Cs4PdP2Se8 (P21/c) by r²SCAN+rVV10 → unit cell volume (30 atoms) 996.6 Å³
Mg$_2$FeNiF$_8$ (Immm) by PBEsol → unit cell volume 269.0 Å³, number of atoms in the cell 24
Bi$_2$FeScO$_6$ (Pc) by r²SCAN+U → unit cell volume (20 atoms) 264.4 Å³
MgZn$_3$Se$_3$Te (Amm2) by PBEsol → unit cell volume (16 atoms) 395.5 Å³, volume per atom 24.72 Å³
AsTaO$_4$ (Cmc2$_1$) by r2SCAN → unit cell volume (Z = 4) 312.8 Å³
LuGa$_3$Te$_4$ (I422) by PBE → unit cell volume (16 atoms) 428.2 Å³
ScInW$_2$O$_8$ (P$\bar{3}$m1) by LDA+U → unit cell volume (Z = 1) 200.9 Å³
ScNi (R$\bar{3}$m) by LDA → unit cell volume (hexagonal axes) 87.69 Å³, number of formula units Z 3
K$_2$Cu$_2$TiS$_4$ (P4$_2$/mcm) by PBE → unit cell volume (Z = 2) 405.2 Å³, volume per atom 22.51 Å³
tetragonal Li2ZnGeS4 (I-42m) by r²SCAN+D3(BJ)-ATM → unit cell volume 310.2 Å³, number of atoms in the cell 16, volume per atom 19.39 Å³
Ag$_6$Al$_{10}$B (R3m) by r2SCAN → unit cell volume (hexagonal axes, 51 atoms) 806.8 Å³, volume per atom 15.82 Å³
CuVO$_3$ (C2/c) by r2SCAN → unit cell volume 590.4 Å³, number of formula units Z 8
CoCu$_2$Al$_3$ (P4/mmm) by PBEsol → unit cell volume (6 atoms) 73.73 Å³, volume per atom 12.29 Å³
SrHg2Cd (Fm-3m) by PBEsol → unit cell volume 399.2 Å³, number of atoms in the cell 16, volume per atom 24.95 Å³
Ba3Ca2Bi2O2 (P-4m2) by MACE-MPA-0 (machine-learned potential) → unit cell volume (9 atoms) 285.5 Å³
zirconium diselenide (P$\bar{3}$m1) by PBE+D3(BJ) → unit cell volume (3 atoms) 72.89 Å³
YPdGe (Imm2) by r2SCAN → unit cell volume (Z = 12) 700.2 Å³
beta-cristobalite SiO2 (I-42d) by PBEsol → unit cell volume 181.6 Å³, number of formula units Z 4
Cs$_2$CoFe$_2$O$_6$ (Cm) by HSE06 → unit cell volume (44 atoms) 860.6 Å³, volume per atom 19.56 Å³
CdZnGeO$_4$ (Pmc2$_1$) by PBEsol → unit cell volume (14 atoms) 149.2 Å³
Sr$_2$Ca$_2$MgCdAs$_2$Sb$_2$ (Cm) by PBEsol → unit cell volume 571.0 Å³, number of atoms in the cell 20
Ti$_3$PO$_2$ (P$\bar{3}$m1) by PBEsol → unit cell volume (6 atoms) 67.12 Å³, volume per atom 11.19 Å³
W$_3$Si$_4$ (I4/mmm) by SevenNet-0 (machine-learned potential) → unit cell volume (Z = 2) 197.6 Å³
CoPt$_6$In (P4/mmm) by BEEF-vdW (remark: not the ground state) → unit cell volume 127.7 Å³, number of atoms in the cell 8, volume per atom 15.97 Å³